First-principles data

Task: estimate the hybrid DFT (HSE06) result for ordered InBr0.5Cl0.5 in Amm2.
Answer: hole density-of-states effective mass (HSE06) 0.42 m_e, valence band complexity factor Nv*K* from HSE06 1.6, HSE06 hole effective mass along the lightest direction 0.17 m_e, HSE06-calculated hole mass mh along the highest-mass direction 1.21 m_e, smallest HSE06-calculated vertical energy distance from the hole band to the next band near the VB edge 1.85 eV and assured valence-band Fermi surface complexity factor Nv*K* from HSE06 1.6